Computed values

When V_O in orthorhombic MoO6TeZn in P2_12_12, #18 (Wyckoff position 4c at (0.15, 0.28, 0.57)) is calculated with r²SCAN+rVV10 with HSE06 band edges, the zero phonon line (hole capture at charge -2) is 2.96 eV, the relaxation energy (hole capture at charge -2) is 1.17 eV, the emission peak if radiative (hole capture at charge -2) is 1.80 eV and the emission width at 300 K (hole capture at charge -2) is 0.64 eV.
When Yb3Pd2Ga9 in Immm is calculated with r²SCAN, the energy of formation is -0.7 eV per atom.
We ran r²SCAN on tetragonal Fe2InNb in P4/mmm, #123 and found that its colour CIELAB (L*) is 80, its colour CIELAB (a*) is 1, its colour CIELAB (b*) is 3 and its colour CIELAB (C*) is 3.
We ran the RPA on formation and cohesion (on r²SCAN's orbitals) on tetragonal BeMgSe2 in I-42d, #122 and found that its cohesive energy by the RPA is 3.56 eV per atom and its formation energy by the RPA is -1.24 eV per atom.